- Cu7GaAl4 in P-1: r2SCAN meta-GGA ħω_p 6.13 eV, √⟨v_F²⟩ 9.59 ×10⁵ m/s, λ × ρ0 13.3 ×10⁻¹⁶ Ω m², minimum unscreened plasma frequency 5.67 eV, maximum plasma energy ħω_p 6.44 eV, electrical resistivity times electron mean free path (ρ·λ) for transport along the best axis 12.4 ×10⁻¹⁶ Ω m²
- PrOBr in P4/nmm, Br vacancy, in the growth that favours it most: r2SCAN+rVV10 with HSE06 band edges E_f(q = +1, EF = E_VBM) -3.48 eV, E_f(q = 0, EF = E_VBM) 0.62 eV, E_f(q = -1, EF = E_VBM) 5.47 eV
- CaIr3Ge7 in R-3c, No. 167: r2SCAN meta-GGA L* value 75, CIELAB a* 0.00, CIE 1976 b* coordinate 0.00, chroma C* 0.00
- MnInCrS4 in Imma, No. 74: r2SCAN meta-GGA linear pressure coefficient of Eg -19.5 meV/GPa, computed bandgap volume deformation potential αV 1.54 eV, computed volume deformation potential of the minimum direct band gap 1.54 eV, volume scaling exponent of the magnetic moment 0.28, hydrostatic bulk modulus 79.3 GPa
- CrSb(0001) on a BaCu2Se2(101) substrate, coincidence cell 2: r2SCAN+rVV10 (remark: this method failed a lab check: work of separation) W_sep 1.64 J/m^2
- iron chlorine boracite (Fe3B7O13Cl) in R3c, No. 161, at 600 K: r2SCAN+U median mean free path of heat-carrying phonons 45 nm, median heat-carrier speed 4.2 km/s, median phonon scattering time for heat-carrying modes 7.8 ps
- indium sulfide (In2S3) in C2/m, No. 12: r2SCAN+rVV10 occupation n_5s per In atom 0.9, barycentre of the filled part of the In 5s band referenced to the valence band edge Ev -6.37 eV, occupation n_5p per In atom 1.5, occupation n_3p per S atom 4.6, barycentre of the filled part of the S 3p band referenced to the valence band edge Ev -2.57 eV
- ordered Rb2Te0.5Se0.5 in P4/mmm, No. 123: r2SCAN+rVV10 shifted to the HSE06 gap computed energy difference ΔE (absorption onset minus band gap) 0.30 eV, E_onset (direct absorption, α = 10/μm) 3.58 eV, direct optical absorption coefficient α at λ = 589 nm 0.00 per μm, limiting efficiency of a 0.5-micrometre-thick solar cell based on the direct absorption spectrum 4.8 %
- ordered LaGe1.5Si0.5 in Imm2, No. 44: r2SCAN meta-GGA occupation n_5d per La atom 2.1, barycentre of the filled part of the La 5d band referenced to the Fermi energy -2.55 eV, occupation n_4f per La atom 0.2, barycentre of the filled part of the La 4f band referenced to the Fermi energy -1.54 eV, occupation n_4s per Ge atom 1.4, barycentre of the filled part of the Ge 4s band referenced to the Fermi energy -8.68 eV
- CoNiGa2 in P4/mmm, 1 + 1 superlattice: HSE06 hybrid DFT density of electronic states g(E) within roughly 0.4 eV on either side of the Fermi level 0.219 states/eV per atom
- BaSrCoGe in Pm, 1 + 1 superlattice: vdW-DF2 density of electronic states g(E) within roughly 0.4 eV on either side of the Fermi level 1.105 states/eV per atom
- Cs2MoSe4 in Pnma, No. 62, at 300 K: r2SCAN+rVV10 median mean free path of heat-carrying phonons 9.6 nm, median heat-carrier speed 1.2 km/s, median phonon scattering time for heat-carrying modes 7.0 ps
- Ba4B2ON4 in Cmce, No. 64, Co-on-Ba substitution (CoBa), site 8f at 0 0.19 0.31, in the growth that favours it most: r2SCAN with HSE06 band edges E_f(q = -3, EF = E_VBM) 12.37 eV
- TiCu2Ga3 in Cmmm: r2SCAN meta-GGA occupation n_4p per Ga atom 2.4, barycentre of the filled part of the Ga 4p band referenced to the Fermi energy -4.00 eV
- Tl2ScF5 in C2/c, No. 15: r2SCAN meta-GGA average Bader volume of Tl 28.9 Å³, average Bader volume of Sc 8.2 Å³, average Bader volume of F 15.4 Å³
- BaSnTe2F in P4/nmm, No. 129: r2SCAN+rVV10 Re εr at 633 nm wavelength 6.7, Im(ε) at 633 nm 12